We ran r2SCAN+rVV10 on ThWO2N2 (I41) and found that its volumetric mass density is 9.69 g/cm^3, its energy relative to competing phases is 194 meV/atom and its E_coh is 7.20 eV atom⁻¹.
When PbBiO2Br (I4mm) is calculated with DFT (r2SCAN), the volumetric mass density is 8.44 g/cm^3 and the energy relative to competing phases is 14 meV/atom.
When Ru3Rh (Pm-3m) is calculated with MACE-MPA-0 (machine-learned potential), the incompressibility is 331 GPa.
When β1-NiZn (P4/mmm) is calculated with PBEsol with the coupling to phonons, the electronic heat capacity coefficient γel is 1.51 mJ/(mol K²).